Computed values

At the r2SCAN+D3(BJ)-ATM level, Nb₄Ag₃ (#191) shows a volume of the unit cell of 122.8 Å³ and a number of atoms in the cell of 7. According to rigid-ion Morse (force field), Al2O3 (P-4m2) has a volume of the unit cell of 51.37 Å³, a number of formula units Z of 1 and a volume per atom of 10.27 Å³. At the r2SCAN+rVV10 level, Sb₂SiPO₈Te(PO₄) (#11) shows a volume of the unit cell of 474.8 Å³ and a number of formula units Z of 2. According to GGA-PBEsol, Ga₃Al₂N₄Sb (#8) has a volume of the unit cell (Z = 2) of 265.2 Å³ and a volume per atom of 13.26 Å³.